At the r2SCAN + SOC level, Co2MnHf3 (P4/mmm) shows an orbital moments (spins along c, Mn) of 0.007 μB, an orbital moments (spins along c, Co) of 0.058 μB, an orbital moments (spins along [110], Mn) of 0.001 μB and an orbital moments (spins along [110], Co) of 0.058 μB.